Crystal; Symmetry; Method; Result
MgGdCu2; Fm-3m; HISS; "volume of the conventional unit cell (16 atoms) 307.5 Å³; volume per atom 19.22 Å³"
AgZnGaAl2; I4mm; r²SCAN; volume of the conventional unit cell (Z = 2) 184.2 Å³
Ba3Al2Sn2; Immm; PBEsol; volume of the conventional unit cell (Z = 2) 484.7 Å³
Y7Ir16SbO48; P-31m; r²SCAN; volume of the conventional unit cell (72 atoms) 884.9 Å³
ordered CrS1.5Se0.5; P3m1; PET-MAD-S 1.6+D3(BJ) (machine-learned potential); "volume of the conventional unit cell 101.7 Å³; number of atoms in the cell 6; volume per atom 16.94 Å³"
TaOsIr; Pnma; r²SCAN; volume of the conventional unit cell (12 atoms) 186.1 Å³
Ba3FeBi2O9; P-3m1; r²SCAN; "volume of the conventional unit cell 223.4 Å³; number of formula units Z 1; volume per atom 14.90 Å³"
Ag6ZnAl5; C2/m; r²SCAN; volume of the conventional unit cell (Z = 2) 390.7 Å³
Ca3Mg4Si4; Cm; r²SCAN; "volume of the conventional unit cell 486.4 Å³; number of atoms in the cell 22"
Na3LaS3; R-3; r2SCAN+rVV10; "volume of the conventional unit cell (hexagonal axes, 42 atoms) 1069 Å³; volume per atom 25.46 Å³"
H2AlCoO4; Cm; r2SCAN+rVV10; "volume of the conventional unit cell 126.0 Å³; number of formula units Z 2; volume per atom 7.877 Å³"
MnFePd6; P4/mmm; PBE; "volume of the conventional unit cell 118.9 Å³; number of formula units Z 1; volume per atom 14.86 Å³"